Simulation summary

| Compound | Space group | Theory | Remark | Result |
|---|---|---|---|---|
| chalcopyrite CdSnAs2 | - | HSE06+D3 | - | net moment per formula unit 0.00 μB |
| Heusler Ru2HfSn | Fm-3m, No. 225 | r2SCANh | - | net moment 0.00 μB per formula unit |
| CaBi3O7 | Pnma | r2SCAN+rVV10 | - | total spin moment 0.00 μB per formula unit |
| FeInGaO4 | R3m | rVV10 | not the ground state | total spin moment per formula unit 4.15 μB |
| Ir-Co-Al compound Ir2CoAl3 | P4/mmm, No. 123 | optB88-vdW | - | magnetic moment 0.29 μB/formula unit |
| Mn-Pd-Pt compound Mn2PdPt2 | I4mm, No. 107 | PBE | - | magnetic moment 0.00 μB per formula unit |
| hafnium indium nitride (Hf6In2N) | Fm-3m, No. 225 | r²SCAN | - | magnetic moment per formula unit 0.00 μB |
| B2CS | I-42d, No. 122 | r²SCAN | - | net magnetic moment 0.00 μB/formula unit |
| YBaCuCrO5 | P4mm, No. 99 | PBEsol | another spin order may be lower | total spin moment per formula unit 2.75 μB |
| TiGeO4 | Cmmm, No. 65 | r2SCAN+rVV10 | - | net magnetic moment 0.00 μB/formula unit |
| CuCrSO5 | C2/m, No. 12 | PBE+U | another spin order may be lower | net magnetic moment per formula unit 3.00 μB |
| Fe2MnCo5Al4 | I4/mmm | r²SCAN | another spin order may be lower | magnetic moment 14.90 μB/formula unit |
| Sc2(CN2)3 | R-3c, No. 167 | r²SCAN | - | total spin moment per formula unit 0.00 μB |
| LaIr2B2 | Fddd | SCAN | - | net moment 0.00 μB per formula unit |
| chromium oxide (Cr2O3) | Immm, No. 71 | PBEsol+SOC | not the ground state | net magnetic moment 5.98 μB per formula unit |
| scandium titanium oxide (Sc2Ti2O7) | C2/m, No. 12 | HSE06 | - | net moment 0.00 μB/formula unit |